Crystal & Space group & System & Functional & Remark & Result & measured \\
\hline
La2IrO5 & I4/m & - & r²SCAN & - & energy above hull 29 meV/atom; cohesive energy 6.32 eV/atom; density 7.62 g/cm³; formation energy with spin-orbit coupling -2.688 eV/atom; cohesive energy with spin-orbit coupling 6.23 eV/atom & - \\
Cs2Tl3AgF12 & R-3m & - & r²SCAN & - & calculated band gap 1.16 eV & - \\
LaCo2Ga5 & Immm & - & r²SCAN & - & nearest neighbours (Co–Ga) 2.26 Å; nearest neighbours (La–Ga) 3.31 Å & - \\
Sr2Zn7Si & P-4m2 & - & r²SCAN & - & unscreened plasma energy of free electrons 5.41 eV; least unscreened plasma energy over polarisations 3.86 eV; lowest plasmon 11.61 eV; plasmonic quality −ε1/ε2 at 633 nm 0.27; sunlight absorbed by an opaque piece 31 %; daylight through a 10 nm film 27 % & - \\
Sn3IrS8 & R-3m & - & r2SCAN+rVV10 & - & states at the Fermi level per eV per atom of its element (Sn 5s) 0.035; states at the Fermi level per eV per atom of its element (Sn 5p) 0.038; states at the Fermi level per eV per atom of its element (Ir 5d) 1.35; states at the Fermi level per eV per atom of its element (S 3p) 0.80 & - \\
CrB-type YSi & Cmcm & - & GGA-PBEsol & - & density 4.612 g/cm³; mean distance to the nearest neighbour 2.703 Å; lattice constant a 4.235 Å; lattice constant b 10.46 Å; lattice constant c 3.804 Å; mean distance from the Si site to its 2 nearest neighbours 2.482 Å & density = 4.515 g/cm³ (X-ray), a = 4.25, c = 3.83 Å (on the paper's own axes) \\
SrAu6Sn2 & P4/mmm & - & r²SCAN & - & mean interband ε2 from 800 to 2500 nm 36 & - \\
Ir2CoPt(110) surface & P4mm & 7.6 Å slab & LDA & doubtful & net magnetic moment 0.36 μB/atom & - \\